Calculated properties

Crystal & Symmetry & Functional & Lowest Γ-point optical vibrational wavenumber [1/cm] & Maximum phonon frequency ω$_{max}$ at Γ (with NAC) [1/cm] & Static dielectric constant perpendicular to the layers \\
\hline
Ga$_2$SeS & No. 62 & r²SCAN+rVV10 & 19 & 346 & 5.63 \\